Calculated properties

At the HSE06 + SOC level, electron carriers in lanarkite (Pb2O5S) shows a thermoelectric power at 600 K and a carrier density of 1e+18 cm⁻³ of -550 μV K⁻¹, a thermoelectric power at 600 K and a carrier density of 1e+19 cm⁻³ of -353 μV K⁻¹, a thermoelectric power at 600 K and a carrier density of 1e+20 cm⁻³ of -170 μV K⁻¹ and a thermoelectric power at 600 K and a carrier density of 1e+21 cm⁻³ of -48 μV K⁻¹.
At the DFT-r2SCAN level, Ni3BaSi2 in P63/mmc, hexagonal shows an unscreened free-carrier plasma energy ħω_p of 4.81 eV, a lowest principal unscreened plasma frequency of 1.56 eV, a lowest-energy plasmon of 12.23 eV, a LSPR quality factor −ε′/ε″ (λ = 633 nm) of 0.22, a total solar absorptance of an opaque surface of 42 % and a luminous transmittance T_lum for a 10 nm thin film of 42 %.